r2SCAN meta-GGA gives the 99Ru Mössbauer spectrum of MgRuP (P-62m) an isomer shift against Ru metal (Ru) of -0.49 mm/s, a quadrupole coupling (Ru) of 0.69 mm/s, a field gradient Vzz (Ru) of 8.87 ×10²¹ V/m² and a field gradient's asymmetry (Ru) of 0.44.